Simulation summary

r2SCAN+rVV10 run on CsBO2 (Pnma), (001) surface finished: E_ads of H₂O (this calculation's functional) = -0.80 eV